First-principles data

Crystal; Symmetry; Theory; Result
Ba3Au2In7; R-3m; r²SCAN; "nearest neighbours (Au–In) 2.85 Å; nearest neighbours (In–In) 3.10 Å; nearest neighbours (Ba–Au) 3.68 Å; nearest neighbours (Ba–In) 3.72 Å"
hexagonal C2 In1 Ta3; P63/mmc; r²SCAN; "nearest neighbours (Ta–C) 2.19 Å; nearest neighbours (Ta–In) 3.02 Å"